First-principles data

At the r2SCAN+rVV10 with HSE06 band edges level, rhodium ditelluride/1L-BiOI (remark: this method failed a lab check: a barrier's change between two contacts, against spectra) shows a Schottky barrier height for holes of 1.85 eV.